TiMo3Mn2B4 (Amm2) / DFT-r2SCAN / net magnetization 0.00 Bohr magnetons per atom
V3MoFe2 (P4/mmm) / DFT-r2SCAN / saturation magnetisation μ_0M_s 0.23 T / spin polarization at the Fermi level 23 %
PbPtF6 (R-3) / r2SCAN+rVV10 / net magnetization 0.00 Bohr magnetons per atom
Hf2WSn3 (R-3m) / DFT-r2SCAN / lowest q = 0 optical phonon frequency ν_opt (minus sign if imaginary) -78.98 cm^-1